{"formula": "rhombohedral Fe4NiGa2", "sg": "R-3m, #166", "case": "under biaxial strain of -0.75% in the (0001) plane", "xc": "r2SCAN meta-GGA", "average DOS within approximately ±0.2 eV of the Fermi level [states/eV per atom]": 0.472, "spin polarization near the Fermi level [%]": -21.27, "maximum spin magnetic moment on a single atom [Bohr magnetons]": 2.603, "elastic strain energy [meV atom⁻¹]": 1.702, "⟨σ_∥⟩ (tension positive) [GPa]": -2.811}
{"formula": "tetragonal Zr3Si", "sg": "P42/n, #86", "xc": "r2SCAN meta-GGA", "bulk modulus B [GPa]": 117}
{"formula": "hexagonal KZnP", "sg": "P63/mmc, #194", "xc": "r2SCAN meta-GGA", "m_e* (DOS) [m₀]": 0.49, "conduction band effective density of states N_c at 300 K [cm⁻³]": 8.5e+18, "energy difference between the first and second conduction bands [eV]": 0.74, "effective mass (holes) [m₀]": 0.45, "DOS effective mass m*_DOS (holes) [m₀]": 1.3, "effective density of states in the valence band at 300 K [cm⁻³]": 3.6e+19}
{"formula": "monoclinic CuSe3O9", "sg": "Cc, #9", "xc": "r2SCAN+U", "energy above hull (E_hull) [meV atom⁻¹]": 65, "D_calc [g/cm3]": 3.66}
{"formula": "triclinic BaGeB2S6", "sg": "P1, #1", "case": "holes in the valence band", "xc": "r2SCAN + SOC", "Seebeck coefficient at 900 K and a carrier concentration of 1e+18 cm⁻³ [μV/K]": 799, "Seebeck coefficient at 900 K and a carrier concentration of 1e+19 cm⁻³ [μV/K]": 600, "Seebeck coefficient at 900 K and a carrier concentration of 1e+20 cm⁻³ [μV/K]": 402, "Seebeck coefficient at 900 K and a carrier concentration of 1e+21 cm⁻³ [μV/K]": 202}
{"formula": "Ni3Sn4 (001) [C2/m] on top of BAs (110) [F-43m]", "xc": "r2SCAN+rVV10", "remark": "this method failed a lab check: work of separation", "ideal work of separation [J/m2]": 1.36}
{"formula": "monoclinic ordered LiSn0.5Ge0.5Se1.5S0.5", "sg": "Cm, #8", "case": "under biaxial strain of -1.6% in the (100) plane", "xc": "r2SCAN meta-GGA", "min. optical phonon freq. at Γ (imag. as negative) [cm-1]": 56.80, "mean electronic dielectric constant ε_∞": 7.348, "zero-frequency electronic refractive index (directional average)": 2.711}
{"formula": "chalcopyrite Ga0.5Al0.5N", "case": "nitrogen antisite on the gallium site (N_Ga), at the chemical potential limit most favorable to the defect", "xc": "r2SCAN with HSE06 band edges", "remark": "further charges may be stable", "charge-state +2 formation energy (E_F at the VB maximum) [eV]": 6.19, "charge-state +1 formation energy (E_F at the VB maximum) [eV]": 7.18, "charge-state 0 formation energy (E_F at the VB maximum) [eV]": 9.36, "charge-state -1 formation energy (E_F at the VB maximum) [eV]": 11.80, "charge-state -2 formation energy (E_F at the VB maximum) [eV]": 15.75, "charge-state -3 formation energy (E_F at the VB maximum) [eV]": 19.62}
{"formula": "rhombohedral Bi3O3S", "sg": "R-3, #148", "case": "CB electrons", "xc": "HSE06 + SOC", "Seebeck coefficient at 600 K and a carrier concentration of 1e+18 cm⁻³ [μV/K]": -1, "Seebeck coefficient at 600 K and a carrier concentration of 1e+19 cm⁻³ [μV/K]": -2, "Seebeck coefficient at 600 K and a carrier concentration of 1e+20 cm⁻³ [μV/K]": -4, "Seebeck coefficient at 600 K and a carrier concentration of 1e+21 cm⁻³ [μV/K]": -18}
{"formula": "Sr2Ge (100) [Pnma] on top of InSe (0001) [P63/mmc]", "xc": "r2SCAN+rVV10", "ideal work of separation [J/m2]": 0.54, "shortest interatomic distance across the interface [Å]": 3.11, "interface dipole [eV]": -1.92}
{"formula": "C11H12N2O3S", "sg": "P-1", "xc": "r2SCAN+rVV10", "number of electrons in occupied 2p states per C atom": 2.7, "occupied C 2p band center relative to the valence band maximum [eV]": -5.00, "number of electrons in occupied 1s states per H atom": 0.7, "occupied H 1s band center relative to the valence band maximum [eV]": -5.94, "number of electrons in occupied 2p states per O atom": 4.7, "occupied O 2p band center relative to the valence band maximum [eV]": -3.95}
{"formula": "rhombohedral TlRu(SO4)2", "sg": "R-3, #148", "xc": "r2SCAN meta-GGA", "first-neighbor distance r(S–O) [Å]": 1.46, "first-neighbor distance r(Ru–O) [Å]": 2.04, "first-neighbor distance r(Tl–O) [Å]": 2.95}
{"formula": "monoclinic Rb3La2YSe6", "sg": "C2/m, #12", "xc": "r2SCAN+rVV10", "conduction-band effective mass along b [m₀]": 0.58, "effective mass of electrons at an angle of 6° to the crystallographic a axis [m₀]": 0.59, "effective mass of electrons at an angle of 6° to the normal of the ab plane [m₀]": 0.70}
{"formula": "orthorhombic YZrNO2", "sg": "I212121, #24", "xc": "DFT (PBEsol)", "average volume per atom [Å3/atom]": 13.1}
{"formula": "beta-U3O8", "xc": "r2SCAN+U", "m_e* (DOS) [m₀]": 46, "conduction band effective density of states N_c at 300 K [cm⁻³]": 7.7e+21, "splitting between the lowest CB and the next like-spin CB [eV]": 0.00, "DOS effective mass m*_DOS (holes) [m₀]": 36, "effective density of states in the valence band at 300 K [cm⁻³]": 5.5e+21, "separation of the two highest valence bands in the VBM spin channel [eV]": 0.00}
{"formula": "ZrSiO4", "sg": "I41/amd", "case": "vacancy of O next to a vacancy of Si", "xc": "HSE06 hybrid DFT", "remark": "v_O–v_Si can rearrange into a lower defect", "trap level E_t − E_v (2−/3−) [eV]": 5.76, "trap depth E_c − E_t (2−/3−) [eV]": 0.69}